* Mg2Ta2VO8 [C2/c, monoclinic], temp. 300 K: r2SCAN+U 50% thermal conductivity accumulation frequency at 100 nm grain size 71 cm⁻¹, 90% thermal conductivity accumulation frequency at 100 nm grain size 310 cm⁻¹
* La2NiTiO6 [P21/c], at 300 K: r2SCAN+U 50% thermal conductivity accumulation frequency at 100 nm grain size 64 cm⁻¹, 90% thermal conductivity accumulation frequency at 100 nm grain size 229 cm⁻¹
* ordered Mg0.5Zn0.5Se0.5S0.5 [R3m, rhombohedral], temp. 300 K: r2SCAN meta-GGA 50% thermal conductivity accumulation frequency at 100 nm grain size 77 cm⁻¹, 90% thermal conductivity accumulation frequency at 100 nm grain size 161 cm⁻¹
* TiCoRuAl [F-43m, cubic], temp. 600 K: r2SCAN meta-GGA 50% thermal conductivity accumulation frequency at 100 nm grain size 158 cm⁻¹, 90% thermal conductivity accumulation frequency at 100 nm grain size 280 cm⁻¹
* BaSrMgTe3 [Pnma, orthorhombic], temp. 600 K: r2SCAN+rVV10 50% thermal conductivity accumulation frequency at 100 nm grain size 38 cm⁻¹, 90% thermal conductivity accumulation frequency at 100 nm grain size 90 cm⁻¹
* K3Sc3SnS8 [R-3m, rhombohedral], temp. 300 K: r2SCAN meta-GGA 50% thermal conductivity accumulation frequency at 100 nm grain size 65 cm⁻¹, 90% thermal conductivity accumulation frequency at 100 nm grain size 249 cm⁻¹
* CoGeRuO6 [P-31c, trigonal], temp. 600 K: r2SCAN+U 50% thermal conductivity accumulation frequency at 100 nm grain size 92 cm⁻¹, 90% thermal conductivity accumulation frequency at 100 nm grain size 219 cm⁻¹
* CuAl2Si2O7F2 [Pnma, orthorhombic], temp. 600 K: r2SCAN meta-GGA 50% thermal conductivity accumulation frequency at 100 nm grain size 97 cm⁻¹, 90% thermal conductivity accumulation frequency at 100 nm grain size 336 cm⁻¹
* CuCoO2 delafossite, temp. 600 K: r2SCAN+U 50% thermal conductivity accumulation frequency at 100 nm grain size 200 cm⁻¹, 90% thermal conductivity accumulation frequency at 100 nm grain size 340 cm⁻¹
* Ba2CuPO [P2_1/m, monoclinic], temp. 300 K: r2SCAN meta-GGA 50% thermal conductivity accumulation frequency at 100 nm grain size 46 cm⁻¹, 90% thermal conductivity accumulation frequency at 100 nm grain size 114 cm⁻¹
* Mn3TiO8 [P6_3mc, hexagonal], temp. 300 K: r2SCAN+U 50% thermal conductivity accumulation frequency at 100 nm grain size 111 cm⁻¹, 90% thermal conductivity accumulation frequency at 100 nm grain size 244 cm⁻¹
* Lu2Se3 [Fddd], at 300 K: r2SCAN+rVV10 50% thermal conductivity accumulation frequency at 100 nm grain size 43 cm⁻¹, 90% thermal conductivity accumulation frequency at 100 nm grain size 93 cm⁻¹
* Mg2(BO3)F [Pnma, orthorhombic], temp. 600 K: r2SCAN meta-GGA 50% thermal conductivity accumulation frequency at 100 nm grain size 137 cm⁻¹, 90% thermal conductivity accumulation frequency at 100 nm grain size 331 cm⁻¹
* NiCr2GeO6 [R3, rhombohedral], temp. 600 K: r2SCAN+U 50% thermal conductivity accumulation frequency at 100 nm grain size 119 cm⁻¹, 90% thermal conductivity accumulation frequency at 100 nm grain size 261 cm⁻¹
* CsSmMnSe3 [Cmcm, orthorhombic], temp. 600 K: r2SCAN+rVV10 50% thermal conductivity accumulation frequency at 100 nm grain size 47 cm⁻¹, 90% thermal conductivity accumulation frequency at 100 nm grain size 140 cm⁻¹
* In2GaVO6 [R3], at 300 K: r2SCAN+U 50% thermal conductivity accumulation frequency at 100 nm grain size 86 cm⁻¹, 90% thermal conductivity accumulation frequency at 100 nm grain size 205 cm⁻¹
* MgGeB2O6 [C2/c], at 300 K: r2SCAN meta-GGA 50% thermal conductivity accumulation frequency at 100 nm grain size 119 cm⁻¹, 90% thermal conductivity accumulation frequency at 100 nm grain size 354 cm⁻¹
* Mg6SiO8 [Fm-3m], at 600 K: r2SCAN meta-GGA 50% thermal conductivity accumulation frequency at 100 nm grain size 158 cm⁻¹, 90% thermal conductivity accumulation frequency at 100 nm grain size 430 cm⁻¹
* BaSr2S3 [P-3m1], at 300 K: r2SCAN+rVV10 50% thermal conductivity accumulation frequency at 100 nm grain size 72 cm⁻¹, 90% thermal conductivity accumulation frequency at 100 nm grain size 146 cm⁻¹
* Sr3FeRhO6 [R-3c], at 600 K: r2SCAN+U 50% thermal conductivity accumulation frequency at 100 nm grain size 86 cm⁻¹, 90% thermal conductivity accumulation frequency at 100 nm grain size 265 cm⁻¹
* KZn4(BO3)3 [P2/c, monoclinic], temp. 300 K: r2SCAN meta-GGA 50% thermal conductivity accumulation frequency at 100 nm grain size 49 cm⁻¹, 90% thermal conductivity accumulation frequency at 100 nm grain size 175 cm⁻¹
* Zn3SeS2 [Cc, monoclinic], temp. 300 K: r2SCAN meta-GGA 50% thermal conductivity accumulation frequency at 100 nm grain size 60 cm⁻¹, 90% thermal conductivity accumulation frequency at 100 nm grain size 131 cm⁻¹
* Li2CeP2 [P-3m1, trigonal], temp. 300 K: r2SCAN meta-GGA 50% thermal conductivity accumulation frequency at 100 nm grain size 88 cm⁻¹, 90% thermal conductivity accumulation frequency at 100 nm grain size 220 cm⁻¹
* NaLuCl4 [Pbcn, orthorhombic], temp. 300 K: r2SCAN+rVV10 50% thermal conductivity accumulation frequency at 100 nm grain size 30 cm⁻¹, 90% thermal conductivity accumulation frequency at 100 nm grain size 121 cm⁻¹
* SrMn3(PO4)3 [Imma, orthorhombic], temp. 300 K: r2SCAN+U 50% thermal conductivity accumulation frequency at 100 nm grain size 73 cm⁻¹, 90% thermal conductivity accumulation frequency at 100 nm grain size 320 cm⁻¹
* Ag2MgSnTe4 [I-42m], at 300 K: r2SCAN+rVV10 50% thermal conductivity accumulation frequency at 100 nm grain size 30 cm⁻¹, 90% thermal conductivity accumulation frequency at 100 nm grain size 74 cm⁻¹
* double perovskite Ba2NiWO6, temp. 300 K: r2SCAN+U 50% thermal conductivity accumulation frequency at 100 nm grain size 87 cm⁻¹, 90% thermal conductivity accumulation frequency at 100 nm grain size 370 cm⁻¹
* NiAs-type MgSe [P63/mmc], at 600 K: r2SCAN meta-GGA 50% thermal conductivity accumulation frequency at 100 nm grain size 99 cm⁻¹, 90% thermal conductivity accumulation frequency at 100 nm grain size 194 cm⁻¹
* NaPrO2 [I4_1/amd, tetragonal], temp. 600 K: r2SCAN meta-GGA 50% thermal conductivity accumulation frequency at 100 nm grain size 77 cm⁻¹, 90% thermal conductivity accumulation frequency at 100 nm grain size 293 cm⁻¹
* K2Sb4O11 [C2/m, monoclinic], temp. 300 K: r2SCAN meta-GGA 50% thermal conductivity accumulation frequency at 100 nm grain size 185 cm⁻¹, 90% thermal conductivity accumulation frequency at 100 nm grain size 494 cm⁻¹
* BeAs2 [C2/c, monoclinic], temp. 600 K: r2SCAN meta-GGA 50% thermal conductivity accumulation frequency at 100 nm grain size 86 cm⁻¹, 90% thermal conductivity accumulation frequency at 100 nm grain size 184 cm⁻¹
* SnSe2 [I-42d, tetragonal], temp. 300 K: r2SCAN+rVV10 50% thermal conductivity accumulation frequency at 100 nm grain size 34 cm⁻¹, 90% thermal conductivity accumulation frequency at 100 nm grain size 92 cm⁻¹